Calculated properties

WPt2Co (space group Ama2)
functional: r2SCAN
net magnetization: 0.36 μB per atom

h-BN (space group P6$_{3}$/mmc), nanosheet, 1-layer
functional: r2SCAN+rVV10
cleaving energy: 0.36 J m⁻²

Nb$_{2}$TaC$_{3}$ (space group C2/m)
functional: r2SCAN
elastic stiffness C46: 48.2 GPa

Cd4HgSeTe4 (space group I-4)
functional: r2SCAN
lowest q = 0 optical phonon frequency ν$_{opt}$ (minus sign if imaginary): 32.09 cm^-1

Zn$_{3}$Mg$_{2}$Sc (space group P$\bar{3}$m1)
functional: r2SCAN
electric field gradient V$_{zz}$ at Sc: -0.41 ×10²¹ V/m²
η of the EFG at Sc: 0.00
magnitude of the Sc quadrupole coupling constant: 2.17 MHz
highest NQR transition frequency for Sc: 0.465 MHz

film of TiAl(101) (P4/mmm) on YNbO$_{4}$(22$\bar{1}$) (C2/c)
functional: r2SCAN+rVV10
remark: this method failed a lab check: work of separation
work of interfacial separation: 1.80 J m⁻²

BiAuCs$_{2}$ (space group Cmcm)
functional: r2SCAN
remark: doubtful
direction-averaged optical dielectric constant: 7.089
polarization-averaged long-wavelength refractive index: 2.663

PbAmF7 (space group P21)
functional: r2SCAN
net magnetization: 0.00 μB per atom

Ca2CoO4 (space group Immm)
functional: HSE06
largest sphere-integrated Co moment magnitude: 0.95 μ_B

Al$_{2}$Au$_{4}$Ag$_{3}$ (space group C2/m)
functional: r2SCAN
Fermi-level density of states: 0.25 per eV per atom

ErFeZn$_2$ (space group R3m)
functional: r2SCAN
remark: 4f levels left out
computed band gap E$_{g}$: 0.00 eV

EuKI$_{3}$ (space group Cmcm)
functional: r2SCAN+rVV10
E_above_hull: 5 meV atom⁻¹
atomization energy per atom: 3.33 eV/atom
density: 4.55 g/cm3
SOC-corrected formation energy: -1.778 eV/atom